First-principles data

Compound  Symmetry  Method  Result
Ni9AlSn2  P4/mmm  r²SCAN  states at the Fermi level per eV per atom of its element (Ni 3d) 0.56; states at the Fermi level per eV per atom of its element (Al 3p) 0.13; states at the Fermi level per eV per atom of its element (Sn 5s) 0.066; states at the Fermi level per eV per atom of its element (Sn 5p) 0.13
Ti4SnGeN2  P-6m2  r²SCAN  states at the Fermi level per eV per atom of its element (Ti 3d) 1.05; states at the Fermi level per eV per atom of its element (Sn 5s) 0.045; states at the Fermi level per eV per atom of its element (Sn 5p) 0.18; states at the Fermi level per eV per atom of its element (Ge 4s) 0.030; states at the Fermi level per eV per atom of its element (Ge 4p) 0.23; states at the Fermi level per eV per atom of its element (N 2p) 0.068
Zn3Al5  P-1  r²SCAN  states at the Fermi level per eV per atom of its element (Zn 3d) 0.015; states at the Fermi level per eV per atom of its element (Al 3p) 0.28
Mo5C2  C2/c  r²SCAN  states at the Fermi level per eV per atom of its element (Mo 4d) 0.76; states at the Fermi level per eV per atom of its element (C 2p) 0.082
B2 MnZn  -  r²SCAN  states at the Fermi level per eV per atom of its element (Mn 3d) 0.52; states at the Fermi level per eV per atom of its element (Zn 3d) 0.007
YNiSi3  Cmmm  r²SCAN  states at the Fermi level per eV per atom of its element (Y 4d) 0.44; states at the Fermi level per eV per atom of its element (Ni 3d) 0.23; states at the Fermi level per eV per atom of its element (Si 3p) 0.14
MgRhZn  Imma  r²SCAN  states at the Fermi level per eV per atom of its element (Rh 4d) 0.50; states at the Fermi level per eV per atom of its element (Zn 3d) 0.013
Cs2Mg3ScF12  R-3m  r²SCAN  states at the Fermi level per eV per atom of its element (Sc 3d) 0.008; states at the Fermi level per eV per atom of its element (F 2p) 0.69
MoRu3  Pmmn  r²SCAN  states at the Fermi level per eV per atom of its element (Mo 4d) 0.69; states at the Fermi level per eV per atom of its element (Ru 4d) 0.95
SrPt2InSn  P4/nmm  r²SCAN  states at the Fermi level per eV per atom of its element (Sr 4d) 0.49; states at the Fermi level per eV per atom of its element (Pt 5d) 0.31; states at the Fermi level per eV per atom of its element (In 5s) 0.052; states at the Fermi level per eV per atom of its element (In 5p) 0.65; states at the Fermi level per eV per atom of its element (Sn 5s) 0.071; states at the Fermi level per eV per atom of its element (Sn 5p) 0.49
Ba4Zn5Al  I4mm  r²SCAN  states at the Fermi level per eV per atom of its element (Ba 5d) 0.65; states at the Fermi level per eV per atom of its element (Zn 3d) 0.004; states at the Fermi level per eV per atom of its element (Al 3p) 0.42
ZrNi2P2  I4/mmm  r²SCAN  states at the Fermi level per eV per atom of its element (Zr 4d) 0.55; states at the Fermi level per eV per atom of its element (Ni 3d) 0.24; states at the Fermi level per eV per atom of its element (P 3p) 0.13
Ba4S3  R-3m  r2SCAN+rVV10  states at the Fermi level per eV per atom of its element (Ba 5d) 0.42; states at the Fermi level per eV per atom of its element (S 3p) 0.020
SmAuIn  P-62m  r²SCAN  states at the Fermi level per eV per atom of its element (Sm 5d) 0.62; states at the Fermi level per eV per atom of its element (Au 5d) 0.058; states at the Fermi level per eV per atom of its element (In 5s) 0.020; states at the Fermi level per eV per atom of its element (In 5p) 0.33
MgCuAu4Al2  R-3m  r²SCAN  states at the Fermi level per eV per atom of its element (Cu 3d) 0.094; states at the Fermi level per eV per atom of its element (Au 5d) 0.068; states at the Fermi level per eV per atom of its element (Al 3p) 0.35
ZrMn2Al5  I4/mmm  r²SCAN  states at the Fermi level per eV per atom of its element (Zr 4d) 0.40; states at the Fermi level per eV per atom of its element (Mn 3d) 0.68; states at the Fermi level per eV per atom of its element (Al 3p) 0.11